{"compound": "cesium potassium manganese hydride (CsK2MnH6)", "space_group": "I4/mmm", "method": "r2SCAN", "distance to the convex hull [meV/atom]": 45, "E_coh per atom [eV per atom]": 2.16, "crystallographic density D_x [g/cc]": 2.85}
{"compound": "LaGa3SnS7", "space_group": "P21/c", "method": "r2SCAN", "distance to the convex hull [meV/atom]": 4, "E_coh per atom [eV per atom]": 4.17, "crystallographic density D_x [g/cc]": 3.96, "formation energy per atom including spin-orbit coupling [eV per atom]": -1.132, "lab value": "LaGa3SnS7 (monoclinic): density 4.052 g/cm³ (calculated from X-ray cell)"}
{"compound": "PdZr2S4", "space_group": "Cm", "method": "r2SCAN", "distance to the convex hull [meV/atom]": 15, "E_coh per atom [eV per atom]": 5.43, "crystallographic density D_x [g/cc]": 4.66}
{"compound": "C20H6F12O12S4", "space_group": "P-1", "method": "r²SCAN+rVV10", "distance to the convex hull [meV/atom]": 288, "E_coh per atom [eV per atom]": 5.00, "crystallographic density D_x [g/cc]": 2.17}
{"compound": "barium plutonium oxide (Ba2PuO3)", "space_group": "Cmc21", "method": "r2SCAN", "distance to the convex hull [meV/atom]": 61, "E_coh per atom [eV per atom]": 5.40, "crystallographic density D_x [g/cc]": 6.79, "formation energy per atom including spin-orbit coupling [eV per atom]": -2.758}
{"compound": "LiO8Sb2W", "space_group": "Cmmm", "method": "r²SCAN+U", "distance to the convex hull [meV/atom]": 91, "crystallographic density D_x [g/cc]": 6.89}
{"compound": "copper gold fluoride (Cu3AuF8)", "space_group": "P-1", "method": "r²SCAN+U", "distance to the convex hull [meV/atom]": 65, "crystallographic density D_x [g/cc]": 5.65, "formation energy per atom including spin-orbit coupling [eV per atom]": -1.613}
{"compound": "sodium vanadium arsenide (Na2VAs2)", "space_group": "Ibam", "method": "r2SCAN", "distance to the convex hull [meV/atom]": 0.0, "E_coh per atom [eV per atom]": 3.12, "crystallographic density D_x [g/cc]": 3.41}